First-principles data

With DFT (r2SCAN), we obtain for tetragonal SrRhIrGe2 (I-4m2) a bulk modulus K of 97 GPa.